Calculated properties

CaMg(HAsO4)2·2H2O (space group #2) by r2SCAN+rVV10 -> energy above the convex hull 14 meV atom⁻¹, energy of cohesion 4.34 eV per atom, D_calc 3.04 g cm⁻³
BaHfS3 (space group C2/m) by r2SCAN+rVV10 -> energy above the convex hull 51 meV atom⁻¹, energy of cohesion 5.74 eV per atom, D_calc 5.43 g cm⁻³, ΔEf with SOC -2.112 eV per atom
PtTiSe4 (space group #10) by r2SCAN+rVV10 -> energy above the convex hull 77 meV atom⁻¹, energy of cohesion 4.44 eV per atom, D_calc 6.99 g cm⁻³, ΔEf with SOC -0.792 eV per atom
Ag2HfF8 (space group #164) by DFT (r2SCAN) -> energy above the convex hull 121 meV atom⁻¹, energy of cohesion 4.20 eV per atom, D_calc 5.51 g cm⁻³